DFT results

Crystal & Space group & System & Theory & Result \\
\hline
LaSb$_5$O$_{12}$ & R$\bar{3}$m & H interstitial, in the growth limit that most favours this defect & r2SCAN with HSE06 band edges & formation energy with Fermi level in mid gap 0.42 eV \\
Ag$_8$Ni & I4/mmm & (001) in-plane biaxial strain of +3% & r2SCAN & energy relative to the unstrained cell 5.563 meV/atom; mean in-plane stress, positive in tension 1.602 GPa \\
SrTa$_2$Ir$_2$ & I4/mmm & - & r2SCAN & states at the Fermi level per eV per atom of its element (Sr 4d) 0.52; states at the Fermi level per eV per atom of its element (Ta 5d) 0.66; states at the Fermi level per eV per atom of its element (Ir 5d) 0.21 \\
MnAl$_2$Ge & Cmcm & - & r2SCAN & bulk modulus 100 GPa \\